Computed values

magnesium aluminum telluride (MgAl2Te4) in I-4, tetragonal; r²SCAN+rVV10; specific heat at constant volume at 298 K 0.275 J/(g K)